{"formula": "bixbyite In2O3", "sg": "Ia-3", "case": "N on O's site next to interstitial H", "xc": "HSE", "total magnetic moment in charge state +3 [Bohr magnetons]": 1, "total magnetic moment in charge state 0 [Bohr magnetons]": 0}
{"formula": "BeCdSn2As4 (beryllium cadmium tin arsenide)", "sg": "No. 121", "xc": "r2SCAN+rVV10", "elastic tensor component C11 [GPa]": 99.3, "elastic tensor component C12 [GPa]": 48.1, "elastic tensor component C13 [GPa]": 49.0, "elastic tensor component C33 [GPa]": 90.3, "elastic tensor component C44 [GPa]": 45.8, "elastic tensor component C66 [GPa]": 46.3}